crystal; symmetry; functional; long-wavelength refractive index; electronic contribution to the dielectric constant; RI at 589 nm; birefringence in the long-wavelength limit; birefringence at 589 nm; Abbe number
K3Mg2HgF9; P-3m1; r2SCAN shifted to the HSE06 gap; 1.46; 2.14; 1.47; 0.006; 0.006; 78